DFT results

With r²SCAN, we obtain for intermetallic La₃Cu₃Al₈ in Immm, No. 71 an ε1 at 633 nm of -0.38 and an Im(ε) at 633 nm of 29.